{"formula": "C15 LaPt2", "sg": "Fd-3m", "xc": "PET-OMat-S (machine-learned potential)", "unit cell volume (24 atoms) [Å³]": 485.7, "volume per atom [Å³]": 20.24}